CsPt2Ge2 (Fmmm), (001)-oriented surface by r2SCAN → E_surf 0.29 J m⁻²
YCo2Ga2 (P4/nmm), (100)-oriented surface, 8.1 Å film by PBEsol → E_surf 1.61 J m⁻²
C54 TiGe2 (Fddd), (001) surface, ending in TiGe2 over TiGe2 by r2SCAN → E_surf 1.65 J m⁻²
ScPo (P63/mmc), (20-21) surface by PBEsol → E_surf 0.68 J m⁻²
ScTa3N4 (P-3m1), (10-11)-oriented surface by r2SCAN → E_surf 2.22 J m⁻²
Y2Mo3Si4 (P2_1/c), (001)-oriented surface, outermost layer a half layer of Mo, subsurface Y by r2SCAN → E_surf 2.17 J m⁻²
SrSn3Se4 (Cmmm), (110)-oriented surface, outermost layer a half layer of Sn, subsurface 2 Se by r²SCAN+rVV10 → E_surf 0.34 J m⁻²
Ti2AgAl3 (P3m1), (11-20)-oriented surface, 5.8 Å film by HSE06 (remark: doubtful: it includes the strain energy of another functional's geometry) → E_surf 1.39 J m⁻²
La4PbSb2 (I-42d), (211)-oriented surface by r²SCAN+rVV10 → E_surf 0.99 J m⁻²
half-Heusler LiInSi, (110)-oriented surface by r²SCAN+rVV10 → E_surf 0.68 J m⁻²
Ba2H3I (P-3m1), (10-12) surface by r2SCAN → E_surf 0.38 J m⁻²
FeCo3Ni3 (R3m), (10-14)-oriented surface by r2SCAN → E_surf 2.40 J m⁻²
Y3Ni4Zn2 (Amm2), (011)-oriented surface, no spin by r²SCAN+rVV10 → E_surf 1.64 J m⁻²
SrScSn (P4/nmm), (100)-oriented surface, 7.2 Å film by r²SCAN+SOC (remark: doubtful: it includes the strain energy of another functional's geometry) → E_surf 0.91 J m⁻²
MgPd5Al4 (P4/mmm), (110)-oriented surface, 8.6 Å film by HSEsol (remark: doubtful: it includes the strain energy of another functional's geometry) → E_surf 1.46 J m⁻²
Ta2Ru4ZnSn (R-3m), (01-18)-oriented surface by r2SCAN → E_surf 2.49 J m⁻²